r²SCAN run on NiPd2S2 (space group Ibam) finished: width of the photon-energy range with hyperbolic dispersion = 0.00 eV, mean ε2 over 800–2500 nm (interband only, no Drude term) = 36
r²SCAN run on Ba2Rh3IrSn4 (space group P-4m2) finished: width of the photon-energy range with hyperbolic dispersion = 0.00 eV, mean ε2 over 800–2500 nm (interband only, no Drude term) = 39
r²SCAN run on ordered Zr0.2Ti0.8 (space group I4/m) finished: width of the photon-energy range with hyperbolic dispersion = 0.00 eV, mean ε2 over 800–2500 nm (interband only, no Drude term) = 43
r²SCAN run on La2Pt4AuAl3 (space group P-4m2) finished: width of the photon-energy range with hyperbolic dispersion = 0.00 eV, mean ε2 over 800–2500 nm (interband only, no Drude term) = 46
r²SCAN run on BaMgZn2 (space group Pnma) finished: width of the photon-energy range with hyperbolic dispersion = 0.00 eV, mean ε2 over 800–2500 nm (interband only, no Drude term) = 44
r²SCAN run on In4GaSn (space group P4/mmm) finished: width of the photon-energy range with hyperbolic dispersion = 0.00 eV, mean ε2 over 800–2500 nm (interband only, no Drude term) = 53
r²SCAN run on Au3GeSb (space group C2/m) finished: width of the photon-energy range with hyperbolic dispersion = 0.00 eV, mean ε2 over 800–2500 nm (interband only, no Drude term) = 45
r²SCAN run on Ni2CoAl (space group I4/mmm) finished: width of the photon-energy range with hyperbolic dispersion = 0.00 eV, mean ε2 over 800–2500 nm (interband only, no Drude term) = 36
r²SCAN run on Mg3HfRh4 (space group R-3m) finished: width of the photon-energy range with hyperbolic dispersion = 0.00 eV, mean ε2 over 800–2500 nm (interband only, no Drude term) = 27
r²SCAN run on hcp Cd (space group P63/mmc) finished: width of the photon-energy range with hyperbolic dispersion = 0.00 eV, mean ε2 over 800–2500 nm (interband only, no Drude term) = 27
r2SCAN+rVV10 run on CaLaTe2 (space group R-3m) finished: width of the photon-energy range with hyperbolic dispersion = 0.00 eV, mean ε2 over 800–2500 nm (interband only, no Drude term) = 3.0
r²SCAN run on Y3Mg3IrZn2 (space group P-62m) finished: width of the photon-energy range with hyperbolic dispersion = 0.00 eV, mean ε2 over 800–2500 nm (interband only, no Drude term) = 33
r²SCAN run on BaSr2Ag9 (space group R-3m) finished: width of the photon-energy range with hyperbolic dispersion = 0.00 eV, mean ε2 over 800–2500 nm (interband only, no Drude term) = 45
r²SCAN run on Sr4In3 (space group R-3) finished: width of the photon-energy range with hyperbolic dispersion = 0.00 eV, mean ε2 over 800–2500 nm (interband only, no Drude term) = 44
r²SCAN run on LaThNi2 (space group P21/m) finished: width of the photon-energy range with hyperbolic dispersion = 0.00 eV, mean ε2 over 800–2500 nm (interband only, no Drude term) = 40
r²SCAN run on Ni6IrZn5 (space group Immm) finished: width of the photon-energy range with hyperbolic dispersion = 0.00 eV, mean ε2 over 800–2500 nm (interband only, no Drude term) = 58
r²SCAN run on Cu5Zn2 (space group C2/c) finished: width of the photon-energy range with hyperbolic dispersion = 0.00 eV, mean ε2 over 800–2500 nm (interband only, no Drude term) = 25
r²SCAN run on CaCuSi (space group P63/mmc) finished: width of the photon-energy range with hyperbolic dispersion = 0.24 eV, mean ε2 over 800–2500 nm (interband only, no Drude term) = 16
r²SCAN run on Sc2SnC (space group R-3m) finished: width of the photon-energy range with hyperbolic dispersion = 0.42 eV, mean ε2 over 800–2500 nm (interband only, no Drude term) = 11
r²SCAN run on SrAu2Al2 (space group I4/mmm) finished: width of the photon-energy range with hyperbolic dispersion = 0.00 eV, mean ε2 over 800–2500 nm (interband only, no Drude term) = 24
r²SCAN run on Au6In2Sb (space group P-3m1) finished: width of the photon-energy range with hyperbolic dispersion = 0.00 eV, mean ε2 over 800–2500 nm (interband only, no Drude term) = 42
r²SCAN run on MgAg2Zn10 (space group Fmmm) finished: width of the photon-energy range with hyperbolic dispersion = 0.00 eV, mean ε2 over 800–2500 nm (interband only, no Drude term) = 77
r²SCAN run on La5Al4 (space group C2/m) finished: width of the photon-energy range with hyperbolic dispersion = 0.00 eV, mean ε2 over 800–2500 nm (interband only, no Drude term) = 45
r2SCAN+rVV10 run on Sr6P3O2 (space group I4/mmm) finished: width of the photon-energy range with hyperbolic dispersion = 0.16 eV, mean ε2 over 800–2500 nm (interband only, no Drude term) = 4.3